Q: What does DFT-r2SCAN give for IrCa2O4 (P-62m)?
A: The states at the Fermi level per eV per atom of its element (Ca 3d) is 0.019, the states at the Fermi level per eV per atom of its element (Ir 5d) is 0.75 and the states at the Fermi level per eV per atom of its element (O 2p) is 0.11.

Q: What does DFT-r2SCAN give for Ga2TiCd (P4/mmm)?
A: The formation energy is -0.25 eV/atom.

Q: What does DFT-r2SCAN give for Cu2LaGeP (P4/nmm) (remark: metallic, and in good metals electrons carry most of the heat)?
A: The bulk over shear modulus is 1.90, the longitudinal sound speed is 5.10 km/s, the transverse sound speed is 2.84 km/s, the mean sound speed is 3.16 km/s, the Debye temperature is 364 K and the minimum lattice thermal conductivity is 0.90 W/(m K).

Task: estimate the DFT-r2SCAN result for ZnZrSi (P-6m2).
Answer: permittivity at 633 nm (ε1) 6.1 and permittivity at 633 nm (ε2) 20

Q: What does DFT-r2SCAN give for La3SiO2N3 (Fmm2)?
A: The strongest infrared line is 829 cm-1, the strongest infrared line's intensity is 1685 km/mol, the total infrared intensity is 12320 km/mol and the highest polar longitudinal frequency is 912 cm-1.

Task: estimate the DFT-HSE06 result for PZT 25/75 (I4mm).
Answer: calculated band gap 3.33 eV

Q: What does DFT (LDA) give for TaTe2H (R3m)?
A: The static dielectric constant is 14.2.

Task: estimate the r2SCAN+U and HSE06 result for Sr2FeTaO6 (P21/c).
Answer: strongest infrared line 211 cm-1, strongest infrared line's intensity 2360 km/mol, total infrared intensity 12985 km/mol and highest polar longitudinal frequency 755 cm-1

Task: estimate the HSE06+D3 result for gallium monosulfide (R-3m) (+0.75% shear strain between [11-20] and [0001]).
Answer: lowest optical phonon at the zone centre (negative if imaginary) 74.62 cm⁻¹

Task: estimate the DFT-r2SCAN result for Pt9Pd2Ti (P4/mmm).
Answer: permittivity at 633 nm (ε1) -19 and permittivity at 633 nm (ε2) 28

Task: estimate the DFT-r2SCAN result for Al2In2Sr3 (Immm).
Answer: volume 32.6 Å³/atom

Q: What does DFT-r2SCAN give for K2RbOF (P2_1/m)?
A: The formation energy is -1.79 eV/atom.

Q: What does G0W0 and the Bethe-Salpeter equation, for the lowest exciton, which may be dark or indirect give for CdNa2Ge2S6 (Cc) (on the r2SCAN structure)?
A: The calculated optical gap is 3.66 eV.

Task: estimate the DFT-r2SCAN result for Li2La3CmSb2O12 (P1).
Answer: electrons per atom (filled shells, Cm 5f) 7.1, band centre from the valence band top (filled shells, Cm 5f) -0.67 eV, electrons per atom (filled shells, Sb 5s) 0.7, band centre from the valence band top (filled shells, Sb 5s) -7.56 eV, electrons per atom (filled shells, Sb 5p) 1.0 and band centre from the valence band top (filled shells, Sb 5p) -4.42 eV

Q: What does DFT-r2SCAN give for L12 Pd3Mn (remark: the magnetic order is undecided)?
A: The largest atomic moment is 4.18 μB, the magnetisation is 0.00 T, the size of the spin polarisation at Fermi level is 0.00 % and the lead of parallel spins over the best other order is -4 meV per magnetic atom.
In experiments on Pd3Mn (long-period Cu3Au-type superlattice, I4/mmm), the ordered moment is 4.1 μB (powder, for Mn, neutron diffraction).

Q: What does r2SCAN with spin–orbit coupling give for Mg3PN (P4/mbm)?
A: The undoped Seebeck coefficient (c, 900 K) is -843 μV/K.

Q: What does DFT-r2SCAN give for the (100) surface of CsCl-type LaZn (Pm-3m) (ending in Zn over La)?
A: The work function is 4.09 eV.

Task: estimate the DFT-r2SCAN result for SnZn2Ba2 (Cmmm).
Answer: colour CIELAB (L*) 72, colour CIELAB (a*) 0.00, colour CIELAB (b*) -3 and colour CIELAB (C*) 3

Task: estimate the DFT-r2SCAN result for Y2Sc3Ru4 (I4/mmm).
Answer: surface energy of the lowest termination of the easiest face 0.68 J/m² and work function of the lowest termination of the easiest face 2.83 eV

Task: estimate the r2SCAN+rVV10 result for C14H9BrO3S (P2_1).
Answer: nearest neighbours (C–H) 1.08 Å, nearest neighbours (C–O) 1.24 Å, nearest neighbours (C–C) 1.35 Å, nearest neighbours (C–S) 1.70 Å and nearest neighbours (C–Br) 1.89 Å

Task: estimate the r2SCAN+rVV10 result for a CuInS2 (101) (I-42d)/CuAlSe2 (101) (I-42d) stack, fit 3.
Answer: work of separation 0.67 J/m², shortest distance across 2.21 Å and interface dipole 0.46 eV

Q: What does PBEsol+DMFT give for CuCo9WTi (R3m)?
A: The largest lasting moment of a d shell in the paramagnet is 0.648 μB, the largest instantaneous moment of a d shell is 1.613 μB and the mass enhancement of the quasiparticles is 1.863.

Q: What does r2SCAN+rVV10 give for AlInHgTe4 (I-4)?
A: The formation energy is -0.42 eV/atom.

Task: estimate the r2SCAN+U result for MoVF6 (Fm-3m).
Answer: energy above hull 27 meV/atom and density 3.41 g/cm³